DFT results

When ScMg$_2$Pd in No. 216 is calculated with r²SCAN, the calculated electronic band gap is 0.00 eV.
We ran r2SCAN+rVV10 on In$_3$Te in No. 123 and found that its In–Te nearest-neighbor distance is 3.30 Å and its distance between nearest indium atoms is 3.34 Å.
We ran r2SCAN+rVV10 on Ag$_2$TiWO$_6$ in No. 146 (remark: doubtful: it includes the strain energy of another functional's geometry) and found that its enthalpy of formation is -2.02 eV atom⁻¹.
We ran HSE06 + SOC on electrons in Ba2Cu2TeSF2 in P4mm and found that its peak relaxation-time-normalized power factor at 300 K is 6.2 ×10¹⁰ W/(m K² s), its peak relaxation-time-normalized power factor at 600 K is 22 ×10¹⁰ W/(m K² s) and its peak relaxation-time-normalized power factor at 900 K is 42 ×10¹⁰ W/(m K² s).
When AgPoBr4 in Cccm is calculated with r2SCAN+rVV10, the Ag 4d partial density of states at the Fermi level per eV per Ag atom is 0.033, the Po 6p partial density of states at the Fermi level per eV per Po atom is 0.53 and the Br 4p partial density of states at the Fermi level per eV per Br atom is 0.084.
We ran r²SCAN on the (001) surface of Sc5Sb4Te in I4/m (remark: on (001), next to Sb and Sc) and found that its energy barrier for dissociating gaseous H$_2$ on the surface (r²SCAN) is 1.358 eV, its H$_2$ dissociation barrier relative to the adsorbed molecule at the r2SCAN level is 1.55 eV, its H$_2$ dissociation TS energy (r2SCAN) is 1.36 eV and its r²SCAN co-adsorption energy of adjacent H$_2$ fragments is 1.32 eV.
We ran HSE on Na$_3$(SeO$_4$)F in No. 215 and found that its calculated E$_g$ (direct) is 6.44 eV and its calculated band-gap energy (incl. SOC) is 6.21 eV.
When NbRuP in No. 62 is calculated with r2SCAN + SOC (remark: The undoped crystal's own electrons and holes change the coefficient by 10 μV/K or more up to 10²¹ per cm³ at 300 K, up to 10²¹ at 600 K and up to 10²¹ at 900 K, and the second set's often at heavier doping and lower temperature too. Those values, of which some even have their sign reversed, hang on the overlap, and on giving electrons and holes the same relaxation time. r2SCAN can close a real gap. HSE06 gives these bands no gap), the intrinsic S at 300 K is -4 μV/K, the intrinsic S at 600 K is -9 μV/K and the intrinsic S at 900 K is -10 μV/K.
When VCoGe in F-43m is calculated with GGA-PBEsol, the bulk modulus B$_0$ is 196 GPa.
We ran r²SCAN on Ca$_3$PtSi$_3$ in No. 12 and found that its 5d orbital population per Pt atom (occupied states) is 9.1, its E$_F$-referenced center of mass of the occupied Pt 5d partial DOS is -3.71 eV, its 3p orbital population per Si atom (occupied states) is 3.5 and its E$_F$-referenced center of mass of the occupied Si 3p partial DOS is -2.60 eV.
When H$_{\mathrm{i}}$ in CdBe$_4$Te$_5$ in No. 82 is calculated with the study of a defect (r2SCAN, against HSE06's band edges), the ΔH$_f$ of the defect at E$_F$ = E$_{VBM}$ + E$_g$/2 in its most favorable growth limit is 1.64 eV.
As measured, RuGa2 (Fddd) has a band gap of 0.42 eV. We ran HSE06+D3 on RuGa2 in Fddd and found that its calculated electronic band gap is 0.60 eV.